Computed values

We ran r2SCAN+rVV10 on monoclinic CsPbNpTe3 (space group P21/m) and found that its unit cell volume is 507.7 Å³, its number of atoms in the cell is 12 and its volume per atom is 42.31 Å³. We ran vdW-DF-cx on trigonal Ge2Sb2Te3Se2 (space group P-3m1) and found that its unit cell volume (9 atoms) is 245.9 Å³. We ran r2SCAN on cubic MnRhZn2 (space group Fm-3m) and found that its unit cell volume (Z = 4) is 217.8 Å³. When orthorhombic antimony(III) fluoride (space group Ama2) is calculated with rev-vdW-DF2 (remark: doubtful: two programs disagree under rev-vdW-DF2), the unit cell volume (16 atoms) is 248.9 Å³. When trigonal FeGa2F9 (space group P-3m1) is calculated with r2SCAN+rVV10, the unit cell volume is 162.6 Å³ and the number of atoms in the cell is 12. When monoclinic VSbO5 (space group C2/c) is calculated with r2SCAN+U, the unit cell volume is 402.9 Å³, the number of atoms in the cell is 28 and the volume per atom is 14.39 Å³. When orthorhombic YGa2AlN4 (space group Pmm2) is calculated with PBEsol, the unit cell volume is 99.80 Å³ and the number of formula units Z is 1. We ran PBEsol on hexagonal ZrNi2Sb (space group P63/mmc) and found that its unit cell volume (8 atoms) is 124.1 Å³. When orthorhombic Ti6InSn (space group Pmm2) is calculated with PET-OMAD-S (machine-learned potential), the unit cell volume (8 atoms) is 139.4 Å³. We ran r2SCAN on tetragonal BiHfTi2O8 (space group P-42m) and found that its unit cell volume is 322.6 Å³ and its number of atoms in the cell is 24. When triclinic Cd3ZnTe2Se2 (space group P1) is calculated with PET-OMAD-S (machine-learned potential), the unit cell volume is 235.4 Å³ and the number of formula units Z is 1. We ran r2SCAN+D3(BJ)-ATM on rhombohedral ordered HgS0.8Te0.2 (space group R3m) and found that its unit cell volume (hexagonal axes, 30 atoms) is 823.6 Å³. When orthorhombic Sn3VS8 (space group Pmm2) is calculated with PBE+D3(BJ), the unit cell volume is 245.5 Å³, the number of atoms in the cell is 12 and the volume per atom is 20.46 Å³. When cubic CdZnAl4O8 (space group F-43m) is calculated with PBEsol, the unit cell volume is 562.7 Å³, the number of formula units Z is 4 and the volume per atom is 10.05 Å³. When Na3F2 (space group P-3m1) is calculated with PBE, the unit cell volume (Z = 1) is 85.75 Å³ and the volume per atom is 17.15 Å³. When TiNbIr2 (space group P4/mmm) is calculated with r2SCAN, the unit cell volume is 61.72 Å³ and the number of formula units Z is 1.